Calculations on C5H15B10IO2 (space group P-1) with r²SCAN+rVV10 yield an energy above the convex hull of 225 meV atom⁻¹, an E_coh of 4.59 eV atom⁻¹, a ρ of 1.72 g/cm^3 and a ΔE_f with SOC of -0.234 eV atom⁻¹. With DFT-r2SCAN, we obtain for Sr10CuRu4O20 (space group I4/m) an energy above the convex hull of 0.0 meV atom⁻¹, an E_coh of 5.30 eV atom⁻¹ and a ρ of 5.75 g/cm^3. Calculations on NaY2OsO6 (space group P21/c) with DFT-r2SCAN yield an energy above the convex hull of 14 meV atom⁻¹, an E_coh of 6.11 eV atom⁻¹, a ρ of 6.59 g/cm^3 and a ΔE_f with SOC of -2.660 eV atom⁻¹. With r²SCAN+rVV10, we obtain for CuClF (space group Pmmn) an energy above the convex hull of 54 meV atom⁻¹, an E_coh of 3.39 eV atom⁻¹ and a ρ of 3.76 g/cm^3.